{"formula": "CrPTe3", "sg": "C2/m", "xc": "r2SCAN+rVV10", "free path beyond which half of the heat is carried at 300 K by the Boltzmann equation in r2SCAN [nm]": 33.0, "share of the heat-carrying phonons' scattering that is by four-phonon collisions at 300 K by the Boltzmann equation in r2SCAN [%]": 10.4}